First-principles data

monoclinic BaNi2Cu2Au2ZnSn2 (space group P21/m) by r2SCAN meta-GGA → unit-cell volume 748.4 Å³, number of formula units Z 4
Cu3Au-type ZrIr3 by r2SCAN meta-GGA → unit-cell volume 61.88 Å³, number of atoms in the cell 4, volume per atom 15.47 Å³
tetragonal MgZn4Se5 (space group I-4m2) by r2SCAN+D4 → unit-cell volume 463.2 Å³, number of formula units Z 2
triclinic Ag4SiGeS6 (space group P1) by PET-OMat-S (machine-learned potential) → unit-cell volume 267.4 Å³, number of formula units Z 1
cubic LiTl2AlF6 (space group Fm-3m) by r2SCAN+rVV10 → unit-cell volume (40 atoms) 527.2 Å³, volume per atom 13.18 Å³
monoclinic TiVW2N2 (space group C2) by DFT (PBE) → unit-cell volume (Z = 2) 140.1 Å³
monoclinic CoRuS4 (space group P21/c) by r2SCAN meta-GGA → unit-cell volume 174.8 Å³, number of formula units Z 2, volume per atom 14.57 Å³
monoclinic Cd4ZnSTeSe3 (space group C2) by DFT (PBEsol) → unit-cell volume 1095 Å³, number of formula units Z 4, volume per atom 27.39 Å³
monoclinic Cu2NbOCl4 (space group C2/m) by r2SCAN+D4 → unit-cell volume (Z = 4) 623.0 Å³, volume per atom 19.47 Å³
MnIr3Al2 (space group P-3m1) by r2SCAN meta-GGA → unit-cell volume (6 atoms) 82.21 Å³, volume per atom 13.70 Å³
tetragonal Mn5Fe2Ni7 (space group P4/mmm) by DFT (PBEsol) → unit-cell volume (14 atoms) 162.2 Å³
galena (lead(II) sulfide) (space group Fm-3m) by MACE-MPA-0 (machine-learned potential) → unit-cell volume 218.1 Å³, number of atoms in the cell 8
AuCu3-type lanthanum tristannide by r2SCAN meta-GGA → unit-cell volume 110.3 Å³, number of formula units Z 1, volume per atom 27.57 Å³
Ta3NbN2 (space group P3m1) by r2SCAN meta-GGA → unit-cell volume 80.55 Å³, number of formula units Z 1, volume per atom 13.43 Å³
tetragonal CdZn2Te3 (space group I-4m2) by MACE-MPA-0 (machine-learned potential) → unit-cell volume (Z = 2) 384.4 Å³
orthorhombic MnAl2Ge (space group Cmcm) by r2SCAN meta-GGA → unit-cell volume (Z = 4) 238.4 Å³